- LiSr2RuO6 [P21/c]: hybrid DFT (HSE06) size of the largest magnetic moment inside any ruthenium atomic sphere 0.53 μB
- Ba$_2$LaF$_8$ [Immm]: hybrid DFT (HSE06) size of the largest magnetic moment inside any fluorine atomic sphere 0.39 μB